Calculated properties

Q: What does r²SCAN+rVV10 give for C12H19NO4 [P21]?
A: The n(C 2p) per atom summed over filled states is 2.8, the occupied C 2p band center relative to the valence band maximum is -4.45 eV, the n(H 1s) per atom summed over filled states is 0.6, the occupied H 1s band center relative to the valence band maximum is -5.21 eV, the n(O 2p) per atom summed over filled states is 4.7 and the occupied O 2p band center relative to the valence band maximum is -2.89 eV.